DFT results

r2SCAN meta-GGA run on V2ZnS4 (space group Ima2) finished: isochoric heat capacity (50 K) = 25.2 J/(mol K), isochoric heat capacity (100 K) = 77.0 J/(mol K), isochoric heat capacity (200 K) = 135.1 J/(mol K), isochoric heat capacity (298 K) = 154.7 J/(mol K), isochoric heat capacity (600 K) = 169.4 J/(mol K), isochoric heat capacity (1000 K) = 172.9 J/(mol K)
r²SCAN, harmonic run on Y3ZrN4 (space group C2/m) finished: ratio of the lowest phonon gap's upper edge to its lower (1 if there is no gap) by r2SCAN = 1.08, zero-point energy by r2SCAN = 58.4 meV per atom, vibrational entropy at 298 K by r2SCAN = 159.2 J/(mol K)
r2SCAN meta-GGA run on L12 AgCu3 finished: specific heat at 300 K = 0.334 J/(g K), electrons part of heat capacity = 0.8 J/(mol K)
r2SCAN meta-GGA run on PtCo2Zr5 (space group I4/mcm) finished: energy above hull = 68 meV/atom, cohesive energy = 5.85 eV/atom, states at Fermi level = 1.06 per eV per atom, unenhanced Sommerfeld coefficient = 19.92 mJ/(mol K²), density = 8.63 g/cm³, formation energy with spin-orbit coupling = -0.411 eV/atom